Simulation summary

Ni3Pd2In8 (No. 65) was studied in r2SCAN, where its width of the hyperbolic frequency range equals 0.00 eV and its average imaginary part of the interband relative permittivity (800–2500 nm) equals 27.
Nd2InAl (No. 123) was studied in HSE06 (remark: doubtful: the cell isn't fully relaxed), where its V/N equals 29.6 A^3/atom.
LaZn5Al7 (No. 44) was studied in r2SCAN, where its E_form equals -0.15 eV atom⁻¹.
CsK2Ag3Bi2 (R-3m) was studied in r²SCAN+rVV10, where its magnitude of C_Q(K) equals 2.58 MHz, its highest NQR transition frequency for K equals 1.29 MHz, its principal component of the electric field gradient at the silver site equals -16.5 ×10²¹ V/m², its η of the EFG at Ag equals 0.13, its principal component of the electric field gradient at the bismuth site equals 22.1 ×10²¹ V/m² and its η of the EFG at Bi equals 0.00.
Within PET-OMat-S (machine-learned potential), WPdNi4 (F-43m) is found to have a V/N of 12.1 A^3/atom.
Within r2SCAN, NiPt5Fe2 (No. 139) (-3.6% biaxial strain in (001), no Poisson relaxation) (remark: without LO-TO splitting) is found to have a top zone-centre optical mode of 268 1/cm.
C substituting for Bi (CBi) in DyNiBi (No. 216) (defect formation energy minimized over growth conditions) was studied in r²SCAN with HSE06 band edges, where its formation energy at the VBM for charge state +1 equals 3.45 eV, its formation energy at the VBM for charge state 0 equals 3.18 eV and its formation energy at the VBM for charge state -1 equals 3.19 eV.
Within r²SCAN+rVV10, Cs2PbNb6Cl18 (No. 148) is found to have a principal component of the electric field gradient at the niobium site of -8.42 ×10²¹ V/m², a η of the EFG at Nb of 0.01, a magnitude of C_Q(Nb) of 65.2 MHz and a highest NQR transition frequency for Nb of 10.9 MHz.
Within r2SCAN, the (100) GdCuCr4S8 surface (No. 216) (remark: may be polar) is found to have a specific surface energy of 0.55 J/m2.
Within MACE-MPA-0 (machine-learned potential), CaScNi2Al4 (No. 38) is found to have a V/N of 16.9 A^3/atom.
Au4ZnSn (P2/m) was studied in r2SCAN, where its unscreened intraband plasma energy equals 7.19 eV, its smallest principal Drude plasma energy ħω_p equals 6.95 eV, its −Re(ε)/Im(ε) at a wavelength of 633 nm equals 1.2, its solar absorptance of an opaque sample equals 22 %, its visible light transmittance of a 10 nm film equals 25 % and its width of the hyperbolic frequency range equals 0.00 eV.
Within PBEsol, Fe3Zn (No. 194) is found to have a magnetization M of 1.38 μ_B/atom.
Within r2SCAN, Heusler Co2MnGa (No. 225) is found to have an interband part of Im ε(ω) at a photon energy of 3 eV of 33 and an interband part of Im ε(ω) at a photon energy of 5 eV of 6.9.
RbGaO2 (I-42d) was studied in r2SCAN, where its E_form equals -2.01 eV atom⁻¹.
Within r2SCAN, Mg10AlSi8AsP20 (I-4) is found to have a ρ of 2.34 g/cm³, a decomposition energy (negative if stable) of 35 meV/atom and an energy of cohesion of 3.72 eV atom⁻¹.
Within r2SCAN, K2Ta4O11 (No. 167) is found to have an rms atomic displacement of potassium per Cartesian direction at 0 K of 0.054 Å, an rms atomic displacement of tantalum per Cartesian direction at 0 K of 0.028 Å and an rms atomic displacement of oxygen per Cartesian direction at 0 K of 0.054 Å.